Calculated properties

| Crystal | Symmetry | Theory | Result |
|---|---|---|---|
| Mn2 Na3 Pu1 S6 | C2/m, No. 12 | r2SCAN | formation energy -1.39 eV/atom |
| Nb1 Ni1 Ti1 | Fddd, No. 70 | r2SCAN | magnitude of the Nb quadrupole coupling constant 89.5 MHz; highest nuclear quadrupole resonance frequency of niobium 14.4 MHz; nickel electric field gradient (Vzz) 3.57 ×10²¹ V/m²; (Vxx − Vyy)/Vzz at the Ni site 0.63; magnitude of the Ni quadrupole coupling constant 14.0 MHz; highest nuclear quadrupole resonance frequency of nickel 7.43 MHz |
| B2 Mg1 Ni2 | I4/mmm, No. 139 | LDA | DOS within ~0.2 eV of EF 0.530 states/eV per atom |
| Au4 Mg1 Si3 Y2 | P-4m2, No. 115 | r2SCAN | Fermi-level DOS including spin-orbit effects 0.29 per eV per atom |